Simulation summary

Crystal  Symmetry  Functional  Result
Ag₂S₄SnZn  I4̄2m, tetragonal  HSE06  unit-cell volume (16 atoms) 371.7 Å³
AsInPd₅  P4/mmm, tetragonal  r2SCAN  volume of the unit cell 113.1 Å³; number of formula units Z 1
FeCo3  P4/mmm  PBEsol  volume of the conventional unit cell (4 atoms) 42.48 Å³; volume per atom 10.62 Å³
Al₄O₈SnZn  C2/m, monoclinic  PET-OMAD-S (machine-learned potential)  unit cell volume (28 atoms) 295.0 Å³
Be2SeS  P-4m2  PET-MAD-S 1.6+D3(BJ) (machine-learned potential)  unit cell volume 62.04 Å³; number of atoms in the cell 4
B1 CHf  -  RPBE  volume of the conventional unit cell 102.2 Å³; number of formula units Z 4; volume per atom 12.78 Å³
La2Mg3Ni2In  Cm  r2SCAN  unit cell volume 354.6 Å³; number of atoms in the cell 16
Ruddlesden-Popper Ba2PbO4  I4/mmm  PBE  volume of the unit cell (Z = 2) 256.4 Å³
LuMg₄₅Y₁₂  R3m, rhombohedral  r2SCAN  conventional cell volume (hexagonal axes) 4352 Å³; number of atoms in the cell 174; volume per atom 25.01 Å³
AuHf₂  I4/mmm, tetragonal  PET-OMat-S (machine-learned potential)  cell volume 123.3 Å³; number of atoms in the cell 6
Li₂O  Fm3̄m, cubic  PBEsol  unit cell volume 95.77 Å³; number of formula units Z 4
Ni3RhGa4  I4/mmm  r2SCAN  unit cell volume (Z = 2) 198.7 Å³; volume per atom 12.42 Å³
thiospinel CuS₄V₂  -  vdW-DF-cx  unit cell volume (Z = 8) 917.8 Å³
Ni₃Sb₄V₂  P6₃/mmc, hexagonal  PBE  cell volume V 319.1 Å³; number of atoms in the cell 18
Pt₃SrZn₂  P6/mmm, hexagonal  r2SCAN  volume of the unit cell 108.6 Å³; number of atoms in the cell 6
Al₂NbNi  Pmmn, orthorhombic  optB86b-vdW  unit cell volume (8 atoms) 117.4 Å³
Al₃BiPSb  P3m1, trigonal  PBE  volume of the unit cell 166.5 Å³; number of atoms in the cell 6
YScAl3N5  Imm2  PBE  unit cell volume (Z = 2) 211.3 Å³; volume per atom 10.57 Å³
NbMoSe4  Pm  HSE06+D3(BJ)  conventional cell volume 115.5 Å³; number of formula units Z 1
S₃SeSn₂  P3̄m1, trigonal  rVV10  cell volume V 293.7 Å³; number of formula units Z 2
W3Cr  Fm-3m  AM05  conventional cell volume (16 atoms) 233.5 Å³; volume per atom 14.59 Å³
BiCl₆Cs₃  Fm3̄m, cubic  LDA  unit cell volume 1536 Å³; number of atoms in the cell 40
Li₂Pt₃  P3̄m1, trigonal  LDA  unit cell volume (Z = 1) 67.87 Å³
hexagonal-diamond Ge  P6₃/mmc, hexagonal  GFN1-xTB (tight binding)  unit cell volume 97.35 Å³; number of atoms in the cell 4